* CrB$_{3}$ (R-3m, #166): PBEsol density of states within about 0.2 eV of the Fermi level 0.189 states/eV per atom
* SrRuP (P4/nmm, #129): PBEsol density of states within about 0.2 eV of the Fermi level 0.601 states/eV per atom, shear modulus (Hill average) 33.22 GPa, Young's modulus (Hill average) 79.72 GPa, elastic constant C11 150.4 GPa, elastic constant C12 48.57 GPa, elastic constant C13 17.10 GPa
* SrAg$_{2}$Si$_{2}$ (I4/mmm, #139), same cell size and shape as SrAg$_{2}$Zn$_{2}$: r2SCAN density of states within about 0.2 eV of the Fermi level 0.335 states/eV per atom, Drude plasma energy (mean over directions) 5.378 eV, Drude plasma energy (in the basal plane) 4.794 eV, Drude plasma energy (along c) 6.387 eV, resistivity times mean free path, ρλ (mean over directions) 14.54 10⁻¹⁶ Ω m², resistivity times mean free path, ρλ (in the basal plane) 17.85 10⁻¹⁶ Ω m²
* YAgSn (P6$_{3}$mc, #186): HSE06 density of states within about 0.2 eV of the Fermi level 0.111 states/eV per atom
* ZrTaSi (P4/nmm): optB88-vdW (remark: doubtful) density of states within about 0.2 eV of the Fermi level 0.396 states/eV per atom
* TiTaRe2Mo2 (Imm2): PBEsol density of states within about 0.2 eV of the Fermi level 1.120 states/eV per atom
* SrPtGa3 (I4mm), (100) surface, 13.1 Å film: r2SCAN (remark: doubtful) density of states within about 0.2 eV of the Fermi level 0.413 states/eV per atom
* In$_{3}$Se (R-3m, #166): OFR2 density of states within about 0.2 eV of the Fermi level 0.371 states/eV per atom, mean Fermi velocity 8.786 10⁵ m/s